[r2SCAN+rVV10 and r2SCAN] Sc2CaTe4 (P2/m): electron Fröhlich coupling constant = 0.889, e⁻ polaron binding energy = 25 meV, electron-polaron mass m_pol = 0.53 m₀, valence-band Fröhlich constant = 0.702, polaron binding energy for holes = 20 meV, hole effective mass including the polaron correction = 0.32 m₀
[DFT (r2SCAN)] CuAuAl2O4 (P-6m2): electron Fröhlich coupling constant = 0.722, e⁻ polaron binding energy = 57 meV, electron-polaron mass m_pol = 0.88 m₀, average LO phonon energy = 79 meV